Simulation summary

| Formula | Space group | Method | Result |
|---|---|---|---|
| Ti2WCo3Ge3 | Amm2 | PET-OMat-S (machine-learned potential) | unit cell volume 246.0 Å³; number of atoms in the cell 18; volume per atom 13.67 Å³ |
| RbNdTe2 | R-3m | DFT (r2SCAN) | unit cell volume (hexagonal axes, Z = 3) 478.2 Å³ |